Simulation summary

When N at the O position in InO3Si (P-31m) is calculated with r2SCAN with HSE06 band edges, the (0/1-) defect level above the top of the valence band is 2.06 eV and the (0/1-) defect level below the bottom of the conduction band is 2.30 eV.
When interstitial Ca in CaB2C2 (I4/mcm) is calculated with r2SCAN with HSE06 band edges (remark: further charges may be stable), the (2+/1+) defect level above the top of the valence band is 0.90 eV, the (2+/1+) defect level below the bottom of the conduction band is 0.10 eV, the (1+/0) defect level above the top of the valence band is 0.97 eV and the (1+/0) defect level below the bottom of the conduction band is 0.03 eV.
When Nb at the Ti position in 6H-BaO3Ti (Wyck. 2a, frac. coords. 0 0 0) is calculated with DD-RSH-CAM (remark: further charges may be stable; The perfect crystal gains by a distortion that a defect or a carrier set off in another calculation, so it is probably unstable at 0 K, and these numbers are for the undistorted form), the (1+/0) defect level above the top of the valence band is 4.04 eV.
When Mg on C's site next to N on C's site in C (Fd-3m) is calculated with r2SCAN, the (1+/0) defect level above the top of the valence band is 0.90 eV and the (0/1-) defect level above the top of the valence band is 1.73 eV.
When Si at the Sc position in cubic O3Sc2 (Ia-3) is calculated with PBE0, the (1+/1-) defect level above the top of the valence band is 5.47 eV.
We ran HSE06 on In at the Sn position in Se3SiSn (P21/c) (remark: further charges may be stable) and found that its (1+/1-) defect level above the top of the valence band is 0.84 eV and its (1+/1-) defect level below the bottom of the conduction band is 1.37 eV.
When Si vacancy in Mg2GeSiN4 (Pmn21) is calculated with HSE06 (remark: further charges may be stable), the (3-/4-) defect level above the top of the valence band is 3.64 eV and the (3-/4-) defect level below the bottom of the conduction band is 0.33 eV.
When a vacant Al site in sapphire (Al2O3) is calculated with HSE06 (remark: the host may rearrange around v_Al(+1); v_Al can rearrange into a lower defect), the (1+/0) defect level above the top of the valence band is 1.10 eV and the (1+/0) defect level below the bottom of the conduction band is 7.01 eV.
When F at the Te position in tetradymite-type Sb2SeTe2 is calculated with r2SCAN+rVV10 with HSE06 band edges (remark: further charges may be stable), the (1+/1-) defect level above the top of the valence band is 0.31 eV and the (1+/1-) defect level below the bottom of the conduction band is 0.04 eV.
When a Si–Ta defect pair (Si_Hf–Ta_Hf) in ordered Hf0.5Zr0.5O2 (Pc) (ordered alloy) is calculated with PBE0, the (2+/1+) defect level above the top of the valence band is 1.16 eV and the (1+/1-) defect level above the top of the valence band is 5.19 eV.
When a vacant O site in β′-MoO3 (P21/c) (reduced coordinates (0.21, 0.05, 0.5), position 4e) is calculated with DD-RSH-CAM (remark: further charges may be stable), the (2+/1+) defect level above the top of the valence band is 3.19 eV and the (2+/1+) defect level below the bottom of the conduction band is 0.41 eV.
We ran r2SCAN with HSE06 band edges on N at the O position in Ba3O9Te2 (P63/mmc) (6h site at (0.86, 0.71, 0.25)) and found that its (1+/0) defect level above the top of the valence band is 0.78 eV, its (1+/0) defect level below the bottom of the conduction band is 3.71 eV, its (0/1-) defect level above the top of the valence band is 2.29 eV and its (0/1-) defect level below the bottom of the conduction band is 2.20 eV.
We ran HSE06 on F vacancy in Rb2NaHoF6 (I4/m) (site 4e at 0 0 0.26) (remark: 4f levels left out) and found that its (1+/0) defect level above the top of the valence band is 7.19 eV, its (1+/0) defect level below the bottom of the conduction band is 1.70 eV, its (0/1-) defect level above the top of the valence band is 8.44 eV and its (0/1-) defect level below the bottom of the conduction band is 0.45 eV.
We ran r2SCAN on a C–Li defect pair (C_O–Li_i) in alpha-quartz O2Si and found that its (0/1-) defect level above the top of the valence band is 3.53 eV.
When W on Ga's site in amorphous Ga2O3 (mean over sites) is calculated with HSE06 (remark: this method failed its lab check; a learned potential made the glass), the (3+/2+) defect level above the top of the valence band is 2.69 eV, the (3+/2+) defect level below the bottom of the conduction band is 1.05 eV, the (2+/1+) defect level above the top of the valence band is 3.38 eV and the (2+/1+) defect level below the bottom of the conduction band is 0.37 eV.
When In at the Cd position in CdCu2GeSTe3 (Cm) is calculated with DD-RSH-CAM, the (1+/0) defect level above the top of the valence band is 0.88 eV and the (1+/0) defect level below the bottom of the conduction band is 0.02 eV.